Q: What does HSE06 give for α-P3N5 (space group C2/c)?
A: The computed lowest direct bandgap is 5.33 eV and the computed energy gap including spin-orbit interaction is 5.06 eV.
In the lab, P3N5 (amorphous) shows an optical gap of 5.1 eV (film, approximate value).

Q: What does r2SCAN+rVV10 shifted to the HSE06 gap give for RbCd₂Cl₅ (rubidium cadmium chloride) (space group Cmcm)?
A: The direct absorption onset at α = 1 μm⁻¹ is 4.90 eV, the computed absorption threshold measured from the band-gap energy is 0.69 eV, the direct absorption onset at α = 10 μm⁻¹ is 5.43 eV, the 589 nm absorption coefficient due to k-conserving transitions is 0.00 per μm and the ideal PCE at 0.5 μm absorber thickness (direct transitions only) is 0.0 %.

Task: estimate the r2SCAN result for GaSiO₃ (space group P1).
Answer: shear modulus μ 34 GPa and Young's modulus 82 GPa

Task: estimate the r2SCAN+rVV10 result for the cubic Cs₂TlAgCl₆ (100) surface.
Answer: surface energy 0.32 J m⁻²

Task: estimate the r2SCAN result for indium (In) (space group I4/mmm).
Answer: ρ(300 K) 10.0 micro-ohm cm
Measurements on In (I4/mmm) find a resistivity of 8.37 μΩ cm (body-centred tetragonal, 293 K).

Q: What does r2SCAN+rVV10 give for PtCr₂Te₆ (platinum chromium telluride) (space group P3̄1m)?
A: The relative change in magnetic moment per unit volumetric strain, (dM/M)/(dV/V) is 0.33 and the K is 34.9 GPa.

Q: What does r2SCAN+U give for Rb₃PbNi₂F₉ (rubidium lead nickel fluoride) (space group P3̄m1)?
A: The net magnetic moment μ is 0.00 Bohr magnetons per atom.

Q: What does r2SCAN give for intermetallic TiPt₇ (space group I4/mmm)?
A: The reflectance at a wavelength of 450 nm is 64 %, the reflectance at a wavelength of 550 nm is 68 %, the reflectance at a wavelength of 633 nm is 70 % and the reflectance at a wavelength of 650 nm is 71 %.

Task: estimate the r2SCAN result for intermetallic LaAu₉In₂ (space group R3̄m).
Answer: V_zz at the La nucleus 12.0 ×10²¹ V/m², electric field gradient asymmetry η at the lanthanum nucleus 0.00, unsigned quadrupole coupling constant (QCC) of La 59.8 MHz, highest pure quadrupole resonance frequency of lanthanum 12.8 MHz, V_zz at the In nucleus -1.77 ×10²¹ V/m² and electric field gradient asymmetry η at the indium nucleus 0.00

Q: What does SCAN give for intermetallic AgCu₄NiAl₂ (space group Pm) (lattice parameters set to AgCu₄NiSn₂ values)?
A: The density of electronic states g(E) within roughly 0.2 eV on either side of the Fermi level is 0.396 states/eV per atom.

Task: estimate the HSE06 result for Co(NH₃)₂Cl₂ (space group C2/m).
Answer: optical dielectric constant 2.90, n 1.70, double refraction 0.091, sub-bandgap reflectance 0.067 and α_e 10.8 Å³ per formula unit

Q: What does r2SCAN with HSE06 band edges give for a La dopant on a Sn site (La_Sn) in tetragonal rutile tin dioxide (remark: further charges may be stable)?
A: The FWHM at 300 K of the luminescence from electron capture by a centre of charge 0 is 0.65 eV.

Q: What does r2SCAN+U give for RbK₂CoO₄ (rubidium potassium cobalt oxide) (space group I4̄2m)?
A: The nearest-neighbour Co–O distance is 1.73 Å, the nearest-neighbour K–O distance is 2.58 Å and the nearest-neighbour Rb–O distance is 3.05 Å.

Q: What does r2SCAN + spin-orbit coupling give for silver hexafluorotitanate (Ag₂TiF₆) (space group P3̄1m)?
A: The hole-band spin splitting is 0.00 meV, the spin-splitting parameter α of the valence band is 0.00 eV Å, the conduction-band spin splitting Δ_c is 0.00 meV and the conduction band spin splitting parameter α_c is 0.00 eV Å.

Q: What does r2SCAN with HSE06 band edges give for a vacant H site (Va_H) in yttrium borohydride (Y(BH₄)₃) (space group Fm3̄c)?
A: The donor level (0/+1) above E_v is 3.84 eV, the donor level (0/+1) below E_c is 2.05 eV, the acceptor level (-1/0) above E_v is 5.38 eV and the acceptor level (-1/0) below E_c is 0.51 eV.

Task: estimate the r2SCAN result for Sc3RhIn3Sn2 (space group P-62m).
Answer: average interband ε₂ between 800 and 2500 nm 18